C2SbY4 (Cmcm) was studied in r2SCAN meta-GGA, where its number of electrons per f.u. not assigned to any atom equals 0.10. Cu2Sc3 (P4/mmm) was studied in r2SCAN meta-GGA, where its number of electrons per f.u. not assigned to any atom equals 0.16. Within r2SCAN+rVV10, Ba6P3O (Cmc21) is found to have a number of electrons per f.u. not assigned to any atom of 0.12. Within r2SCAN meta-GGA, Ba6N6OTc2 (R-3) is found to have a number of electrons per f.u. not assigned to any atom of 0.29. La6NZn2 (P21/c) was studied in r2SCAN meta-GGA, where its number of electrons per f.u. not assigned to any atom equals 0.23. Zr3GaAl3 (C2/m) was studied in r2SCAN meta-GGA, where its number of electrons per f.u. not assigned to any atom equals 0.11. BiPd6Sr12 (Im-3) was studied in r2SCAN meta-GGA, where its number of electrons per f.u. not assigned to any atom equals 0.88. Within r2SCAN meta-GGA, CSc6Sn2 (Fm-3m) is found to have a number of electrons per f.u. not assigned to any atom of 0.45. Within r2SCAN meta-GGA, Ca5Ag2Au (I4/mcm) is found to have a number of electrons per f.u. not assigned to any atom of 0.13.